MgCdTe2 (magnesium cadmium telluride) [Pmn21, #31], missing Te atom (v_Te), 2a site at (0, 0.41, 0.88) by r²SCAN+rVV10 with HSE06 band edges (remark: further charges may be stable) → mean phonon energy Eph for capture of a hole by the +1 charge state 11 meV, classical energy barrier for hole capture by multiphonon emission at charge +1 0.07 eV